Simulation summary

We ran r²SCAN+SOC on NiPtPd8Bi2 (space group C2/m) and found that its unit cell volume (24 atoms) is 385.8 Å³ and its volume per atom is 16.08 Å³. When In2AlSb3 (space group P3m1) is calculated with DFT (PBEsol), the unit cell volume is 195.6 Å³ and the number of formula units Z is 1. We ran r²SCAN+D4 on CuPS3 (space group P42/mnm) and found that its unit cell volume is 408.3 Å³, its number of formula units Z is 4 and its volume per atom is 20.42 Å³. When Li5NiSb2 (space group Pmmn) is calculated with r2SCAN meta-GGA, the unit cell volume (16 atoms) is 293.1 Å³ and the volume per atom is 18.32 Å³. When CaPd3B (space group P4mm) is calculated with AM05, the unit cell volume (Z = 1) is 76.02 Å³. We ran r2SCAN meta-GGA on Hf6Ru7Ga16 (space group Fm-3m) and found that its unit cell volume is 1843 Å³ and its number of atoms in the cell is 116. When LaAg2Zn (space group R-3m) is calculated with rev-vdW-DF2, the unit cell volume (hexagonal axes, 12 atoms) is 268.2 Å³. When La3Ga5O12 (space group P1) is calculated with r2SCAN meta-GGA, the unit cell volume (Z = 1) is 243.0 Å³. We ran r²SCAN+rVV10 on NaLi2InP2 (space group I-42d) and found that its unit cell volume is 479.5 Å³, its number of formula units Z is 4 and its volume per atom is 19.98 Å³. We ran r²SCAN+rVV10 on PbAl2Cl8 (space group C2/c) and found that its unit cell volume (44 atoms) is 1203 Å³. When Au6InSn (space group P4/mmm) is calculated with MACE-MPA-0 (machine-learned potential), the unit cell volume (Z = 1) is 154.5 Å³ and the volume per atom is 19.31 Å³. We ran r2SCAN meta-GGA on CaLaMg4As4 (space group C2/m) and found that its unit cell volume (Z = 2) is 474.2 Å³. We ran SevenNet-0 (machine-learned potential) on BaCaBiTaO6 (space group Cm) and found that its unit cell volume (Z = 2) is 305.6 Å³ and its volume per atom is 15.28 Å³. When AlB6N4As3 (space group Cm) is calculated with PET-MAD-S 1.6 (machine-learned potential) (remark: doubtful: it relaxed to a cell whose proportions differ from the given one's by over 8%), the unit cell volume is 281.3 Å³ and the number of atoms in the cell is 28. When Pd2Au3Bi2Si3 (space group P2/m) is calculated with DFT (PBEsol), the unit cell volume (Z = 1) is 192.5 Å³ and the volume per atom is 19.25 Å³. We ran PET-OMat-S (machine-learned potential) on Fe2CoPd (space group I4/mmm) and found that its unit cell volume (8 atoms) is 101.5 Å³ and its volume per atom is 12.69 Å³. When Tl3AsO4 (space group P63) is calculated with HSEsol, the unit cell volume (Z = 2) is 340.0 Å³. When LiPd2In (space group Fm-3m) is calculated with DFT (PBEsol), the unit cell volume (Z = 4) is 243.5 Å³. When Ba3P2 (space group R-3c) is calculated with r²SCAN+rVV10, the unit cell volume (hexagonal axes, Z = 6) is 1223 Å³ and the volume per atom is 40.76 Å³. We ran SevenNet-l3i5 (machine-learned potential) on Ga2InBN4 (space group Pm) and found that its unit cell volume is 89.74 Å³, its number of formula units Z is 1 and its volume per atom is 11.22 Å³. We ran r2SCAN meta-GGA on NaCaLa3Pt5As5 (space group Cc) and found that its unit cell volume is 1334 Å³ and its number of formula units Z is 4. When In2C3N6 (space group R-3c) is calculated with r²SCAN+SOC, the unit cell volume (hexagonal axes) is 929.7 Å³, the number of atoms in the cell is 66 and the volume per atom is 14.09 Å³. When Au2ZnSnSeTe3 (space group Cm) is calculated with vdW-DF2, the unit cell volume is 553.7 Å³ and the number of atoms in the cell is 16. When Co2PtCu2 (space group Immm) is calculated with MACE-MPA-0 (machine-learned potential), the unit cell volume is 124.1 Å³, the number of atoms in the cell is 10 and the volume per atom is 12.41 Å³.